Simulation summary

HSE06 predicts that BiCsF6Zn (P312) ((10-10) in-plane biaxial strain of -1%) has a theoretical E_g^dir of 6.178 eV.
r2SCAN+rVV10 predicts that 4Hb-tantalum(IV) sulfide has a distance between the nearest tantalum and sulfur atoms of 2.46 Å.
r²SCAN predicts that CaAl2Si2 (P63/mmc) has a C_abs/V of a small sphere in water (400–700 nm) of 5.3 μm²/μm³ and a C_abs/V of a small sphere in water (700–1350 nm) of 1.6 μm²/μm³.
r²SCAN gives O6SeSr3 (P21/c) a Pugh ratio (K/G) of 2.31, a v_l of 5.98 km s⁻¹, a speed of sound (transverse waves) of 3.13 km s⁻¹, a mean sound velocity v_m of 3.50 km s⁻¹, a Debye temperature of 435 K and an amorphous limit of the lattice thermal conductivity of 1.2 W/mK.
r2SCAN with HSE06 band edges predicts that the V_Si defect in beta-calcium metasilicate (P-1) (site multiplicity 2, Wyckoff letter i, coordinates 0.23, 0.55, 0.32) (remark: further charges may be stable) has a (-/2-) CTL above the VBM of 3.45 eV, a (-/2-) CTL below the CBM of 3.21 eV, a (2-/3-) CTL above the VBM of 4.63 eV, a (2-/3-) CTL below the CBM of 2.03 eV, a (3-/4-) CTL above the VBM of 5.09 eV and a (3-/4-) CTL below the CBM of 1.57 eV.
r2SCAN+rVV10 predicts that the Fm-3m LiF (100)/P4/nmm BiOBr (001) interface has a work of separation of 0.225 J/m^2, a shortest interatomic distance across the interface of 2.99 Å and a dipole potential step across the interface of -0.365 eV.
optPBE-vdW predicts that KCO2H (Cmcm) (under biaxial strain of +2% in the (100) plane, other dimensions fixed) (remark: doubtful) has an orientationally averaged effective hole mass (harmonic average) of 3.059 m₀.
r²SCAN gives ordered Ga0.5Al0.5Te (P-6m2) (remark: signs depend on the cell's orientation) a NLO coefficient d22 of -41.2 pm/V.
r²SCAN gives C2Hf4InMg (P-6m2) a 2p-projected electron count per C site in the occupied bands of 3.3 and a carbon 2p band centre (filled states only, Fermi level at zero) of -3.56 eV.
r²SCAN gives hcp yttrium (P63/mmc) a formation energy from the elements of 0.0 eV/atom.
r2SCAN+rVV10 predicts that NbC2H6SeCl5 (Cmc21) has a distance between the nearest carbon and hydrogen atoms of 1.09 Å, a distance between the nearest carbon and selenium atoms of 1.95 Å and a distance between the nearest niobium and chlorine atoms of 2.31 Å.
r2SCAN+rVV10 predicts that MgCd4S5 (I-4) has an effective mass of electrons of 0.20 m₀.
r²SCAN predicts that FePTa4 (P4/mcc) has an rms atomic displacement of tantalum per Cartesian direction at 0 K of 0.029 Å, an rms atomic displacement of iron per Cartesian direction at 0 K of 0.039 Å and an rms atomic displacement of phosphorus per Cartesian direction at 0 K of 0.043 Å.
r2SCAN+rVV10 predicts that C12H8Ag3N3O7 (P-1) has a theoretical E_g (direct) of 2.03 eV.
LDA predicts that Ag8Al (I4/mmm) (+3% biaxial strain in the (110) plane, other dimensions held) has a N(E) within ~0.2 eV of E_F of 0.292 states/eV per atom.
r²SCAN gives Mg6CoIn2 (P-62m) a 3d-projected electron count per Co site in the occupied bands of 8.2, a cobalt 3d band centre (filled states only, Fermi level at zero) of -1.45 eV, a 5s-projected electron count per In site in the occupied bands of 1.6, an indium 5s band centre (filled states only, Fermi level at zero) of -5.52 eV, a 5p-projected electron count per In site in the occupied bands of 3.3 and an indium 5p band centre (filled states only, Fermi level at zero) of -2.59 eV.